CsTiO2 [I-4] | HSE06 | Heyd–Scuseria–Ernzerhof (HSE06) energy gap E_g: 1.23 eV
NaCr2O4 [Pnma] | HSE06 | Heyd–Scuseria–Ernzerhof (HSE06) energy gap E_g: 0.12 eV
NaV2F6 [P42/mnm] | HSE06 | Heyd–Scuseria–Ernzerhof (HSE06) energy gap E_g: 1.04 eV
Bi4Co3MnO12 [P4mm] | HSE06 | Heyd–Scuseria–Ernzerhof (HSE06) energy gap E_g: 0.83 eV